## NaMnF3 (No. 62)
r²SCAN+U results
net moment: 0.00 μB per formula unit